According to r2SCAN meta-GGA, Cs2Sb2B2O7 (P-3m1) has a cell volume V (Z = 1) of 219.8 Å³ and a volume per atom of 16.91 Å³. At the OFR2 level, Cr3Mo3Si2 (chromium molybdenum silicide) (R-3, no. 148) shows a cell volume (hexagonal axes) of 616.6 Å³ and a number of atoms in the cell of 48. According to DFT-LDA, cesium aluminum hydride (F-43m, no. 216) has a volume of the unit cell (24 atoms) of 435.8 Å³ and a volume per atom of 18.16 Å³. According to r2SCAN meta-GGA, intermetallic Pt3CuAg2 (P-3m1, no. 164) has a conventional cell volume of 91.32 Å³ and a number of formula units Z of 1.